First-principles data

Compound; Space group; System; Functional; Result
SnPt3La; No. 99; -; DFT (r2SCAN); "Vzz at the La nucleus 6.18 ×10²¹ V/m²; asymmetry parameter of the electric field gradient at La 0.00; absolute value of the nuclear quadrupole coupling constant of lanthanum 30.8 MHz; position of the highest-frequency peak in the lanthanum NQR spectrum 6.59 MHz; Vzz at the Sn nucleus -13.8 ×10²¹ V/m²; asymmetry parameter of the electric field gradient at Sn 0.00"
Co3BaO6(0 1 0) slab; No. 12; top layer CoO2, then BaCoO2, from the bulk band edges; r²SCAN+U; conduction band minimum below the vacuum level 4.3 eV